{"compound": "Ba₃BiN", "space_group": "No. 194", "system": "free carriers (electrons)", "method": "r2SCAN+SOC", "remark": "The undoped crystal's own electrons and holes change the coefficient by 10 μV/K or more up to 10¹⁸ per cm³ at 900 K, and the second set's often at heavier doping and lower temperature too. Those values hang on the gap, and on giving electrons and holes the same relaxation time. r2SCAN usually makes a gap too narrow. HSE06 gives these bands a gap of 0.99 eV", "thermopower S with 1e+18 carriers/cm³ at 900 K [uV/K]": -342, "thermopower S with 1e+19 carriers/cm³ at 900 K [uV/K]": -452, "thermopower S with 1e+20 carriers/cm³ at 900 K [uV/K]": -270, "thermopower S with 1e+21 carriers/cm³ at 900 K [uV/K]": -128}
{"compound": "Sr2AlSbO6", "space_group": "Fm-3m", "method": "DFT-r2SCAN", "mean optical dielectric constant": 3.64}